First-principles data

Al2BP3 (P3m1) | GGA-PBEsol | 298.15 K entropy: 112.80 J/(mol K)
CuHf5Sb3 (P6_3/mcm, hexagonal) | PET-MAD corrected by r2SCAN, by thermodynamic integration | heat of fusion by a potential corrected by DFT: 217.8 kJ/mol | volume change on melting (DFT-corrected potential): 9.8 % | Tm: 1677 K
ordered Ba0.25Ca0.75S (Pm-3m, cubic) | PET-OMAD-S (machine-learned potential) | average linear CTE at 300 K: 15.16 ppm/°C | Grüneisen constant γ at 300 K: 1.620 | constant-pressure heat capacity at 300 K: 48.14 J/(mol K) | 298.15 K entropy: 67.24 J/(mol K)
LiI (Fm-3m, cubic) | DFT-LDA | average linear CTE at 300 K: 41.61 ppm/°C | Grüneisen constant γ at 300 K: 2.006 | constant-pressure heat capacity at 300 K: 51.18 J/(mol K) | 298.15 K entropy: 80.52 J/(mol K); vs experimental value: linear thermal expansion coefficient = 56 10⁻⁶/K (rocksalt), Grüneisen parameter = 2.19 (NaCl structure, from thermal data), heat capacity = 51.04 J/(mol K) (298 K), standard entropy = 86 J/(mol K) (298 K)